First-principles data

When Co5PtCu (I4mm) is calculated with r²SCAN (remark: another spin order may be lower), the magnetic moment is 9.50 μB/formula unit.

When ZrMn6AlInSn4 (P-6m2) is calculated with r²SCAN (remark: another spin order may be lower), the magnetic moment is 20.52 μB/formula unit.

We ran r²SCAN on Mn2BeSi3 (I41md) and found that its magnetic moment is 0.00 μB/formula unit.

When CuGaO3 (P21/c, no. 14) is calculated with r²SCAN, the magnetic moment is 0.00 μB/formula unit.

When BaYCuAs2 (R3m) is calculated with r²SCAN, the magnetic moment is 0.00 μB/formula unit.

We ran r²SCAN on NiSbO2 (C2221, no. 20) (remark: other calculations of this phase find no net moment) and found that its magnetic moment is 1.06 μB/formula unit.

When V2Ni10AsP (I4/mmm, no. 139) is calculated with PBEsol (remark: another spin order may be lower), the magnetic moment is 1.80 μB/formula unit.

We ran r²SCAN on MoPoO5 (P-1, no. 2) and found that its magnetic moment is 0.00 μB/formula unit.

We ran PBE on MgCuO2 (P-4m2, no. 115) (remark: doubtful: a missing or small moment may come from starting with too little spin, or none) and found that its magnetic moment is 0.00 μB/formula unit.

When Cr2(PO4)3 (R-3c, no. 167) is calculated with r2SCAN+U, the magnetic moment is 3.00 μB/formula unit.

When K4BeAs2 (R-3m, no. 166) is calculated with r2SCAN+rVV10, the magnetic moment is 0.00 μB/formula unit.

When RbCuSb2Se2S2 (Cmcm) is calculated with r2SCAN+rVV10, the magnetic moment is 0.00 μB/formula unit.

We ran r²SCAN on LaRu4Ge6 (I-42m) and found that its magnetic moment is 0.00 μB/formula unit.

When Mo3Al4B2 (P-3m1, no. 164) is calculated with r²SCAN, the magnetic moment is 0.00 μB/formula unit.

When LiCaBO3 (P-6c2, no. 188) is calculated with r²SCAN, the magnetic moment is 0.00 μB/formula unit.

When CrF3 (Pm-3m, no. 221) is calculated with optB86b-vdW+U (remark: other calculations of this phase find no net moment), the magnetic moment is 2.99 μB/formula unit.

We ran r2SCAN+D4 on LuTeF7 (P-1, no. 2) and found that its magnetic moment is 0.00 μB/formula unit.

When Cu4Au3 (R-3m, no. 166) is calculated with r²SCAN, the magnetic moment is 0.00 μB/formula unit.

When Na2ZnGaH2 (P4mm, no. 99) is calculated with r²SCAN, the magnetic moment is 0.00 μB/formula unit.

When FePd3Cd (Cmmm, no. 65) is calculated with r²SCAN (remark: the magnetic order is undecided), the magnetic moment is 3.87 μB/formula unit.

We ran r2SCAN+U on Ac2ZnNiO5 (Ima2, no. 46) and found that its magnetic moment is 0.00 μB/formula unit.

We ran PBEsol on MnFeCoNi (Pmmm, no. 47) (remark: another spin order may be lower) and found that its magnetic moment is 8.7 μB/formula unit.

We ran r²SCAN on Tc2N (P63/mmc, no. 194) and found that its magnetic moment is 0.00 μB/formula unit.

We ran r2SCAN+rVV10 on AgAuO·H2O (P1, no. 1) and found that its magnetic moment is 0.00 μB/formula unit.